DFT results

When LiAt (space group Fm-3m) is calculated with r²SCAN+rVV10, the zinc-blende relative energy ΔEZB is 10 meV/atom.